Calculations on Ta_{i} diffusion in orthorhombic HfO2 (Pca21) (polar orthorhombic, charge state +5) with DFT-r2SCAN yield an E_mig along [0 0 1] of 2.53 eV, an upper-bound migration energy E_m parallel to the (0 1 0) plane of 2.99 eV and a migration barrier ΔE_m in all three dimensions (upper limit) of 3.71 eV.

With DFT-PBEsol, we obtain for triclinic MgP4O8 (P-1) a computed VBM–CBM gap of 0.85 eV.

Calculations on Y6Si2C (P21/c) with DFT-r2SCAN (remark: metallic, and in good metals electrons carry most of the heat) yield a bulk-to-shear modulus ratio of 1.68, a longitudinal sound velocity of 5.07 km/s, a transverse speed of sound of 2.92 km/s, a mean acoustic wave velocity of 3.24 km/s, a characteristic Debye temperature Θ of 329 K and a theoretical minimum κ_L of 0.71 W/(m·K).

Calculations on p-type carriers in monoclinic TiSmO3Cl (C2/m) with DFT-HSE06 yield a Seebeck coefficient (1e+18 cm⁻³ doping, 900 K) of 850 μV K⁻¹, a Seebeck coefficient (1e+19 cm⁻³ doping, 900 K) of 652 μV K⁻¹, a Seebeck coefficient (1e+20 cm⁻³ doping, 900 K) of 453 μV K⁻¹ and a Seebeck coefficient (1e+21 cm⁻³ doping, 900 K) of 255 μV K⁻¹.

With revTPSS, we obtain for LiHf2Cl6 (P-31m) (at 2 GPa) a computed VBM–CBM gap of 0.00 eV.

Calculations on cubic AgLiNaP (F-43m) with DFT (LDA) yield a min. optical phonon freq. at Γ (imag. as negative) of 141.0 cm⁻¹.

With DFT-r2SCAN, we obtain for tetragonal CuGeP2 (I-42d) (biaxial ε_∥ = -1%, (001) plane) a computed VBM–CBM gap of 0.00 eV.

Calculations on IrSbSe4 (C2/m) with r2SCAN + SOC (remark: The undoped crystal's own electrons and holes change the coefficient by 10 μV/K or more up to 10¹⁸ per cm³ at 600 K and up to 10¹⁹ at 900 K, and the second set's often at heavier doping and lower temperature too. Those values hang on the gap, and on giving electrons and holes the same relaxation time. r2SCAN usually makes a gap too narrow. HSE06 gives these bands a gap of 0.95 eV) yield a ratio of electrical conductivity to relaxation time at room temperature without doping of 1.6e-05 ×10¹⁸ per Ω m s, a ratio of electrical conductivity to relaxation time at 600 K without doping of 0.023 ×10¹⁸ per Ω m s and a ratio of electrical conductivity to relaxation time at 900 K without doping of 0.33 ×10¹⁸ per Ω m s.

Calculations on hexagonal AuY3Mg3Si2 (P-62m) with DFT-r2SCAN yield a volume of 21.7 Å³/atom.

With DFT-r2SCAN, we obtain for MgZrPd6 (P4/mmm) a real permittivity ε′ at 633 nm of 15 and an imaginary part of the dielectric function at 633 nm of 35.

Calculations on hexagonal Zn4TeS3 (P63mc) with DFT-r2SCAN yield an average lattice thermal conductivity at room temperature of 15.16 W/(m·K), a phonon thermal conductivity perpendicular to the c-axis at room temperature of 14.30 W/(m·K), a κ_L along the c axis at room temperature of 16.87 W/(m·K) and a mean phonon thermal conductivity κ_ph at room temperature, excluding phonon-isotope scattering of 16.21 W/(m·K).

With DFT-r2SCAN, we obtain for hexagonal Ni3ScGe2 (P63/mmc) a L* (CIELAB colour) of 75, an a* coordinate in CIELAB color space of 4, a CIELAB b* of 2 and a chroma (C*_ab) of 4.

With DFT-r2SCAN, we obtain for tetragonal Rh2CrSc (P4/mmm) an average Bader charge of Sc of 1.57 e, an average Bader charge of Cr of 0.79 e and an average Bader charge of Rh of -1.18 e.

With DFT-r2SCAN, we obtain for rhombohedral Al6IrNi6Si2 (R3m) (spin-unpolarized) a ρ of 6.83 g cm⁻³, a cohesive energy of 5.03 eV/atom and a total density of states (TDOS) at E_F of 0.394 per eV per atom.

With DFT-r2SCAN, we obtain for the hexagonal Ni7Gd3B2(10-12) surface (P63/mmc) a work function φ of 3.49 eV.

Calculations on orthorhombic Ti2N2O (Cmc21) with DFT-PBEsol yield a computed VBM–CBM gap of 2.10 eV.